Computed values

1. Heusler LiNi2Ge: PBEsol resistivity at 300 K of a square wire 8 nm wide 19.1 μΩ cm
2. LiPd5Se in P4/mmm: PBEsol resistivity at 300 K of a square wire 8 nm wide 24.3 μΩ cm
3. Mg3CuIn2 in P4/mmm: PBEsol resistivity at 300 K of a square wire 8 nm wide 11.8 μΩ cm
4. Ti3ZnB4 in Pmmm: PBEsol resistivity at 300 K of a square wire 8 nm wide 30.4 μΩ cm
5. NiCuSn2 in P-3m1: PBEsol resistivity at 300 K of a square wire 8 nm wide 16.1 μΩ cm
6. MoAs2 in C2/m: PBEsol resistivity at 300 K of a square wire 8 nm wide 41.1 μΩ cm
7. LiIr2Ge in Fm-3m: PBEsol resistivity at 300 K of a square wire 8 nm wide 12.4 μΩ cm
8. MgTi4InC2 in P-6m2: PBEsol resistivity at 300 K of a square wire 8 nm wide 19.7 μΩ cm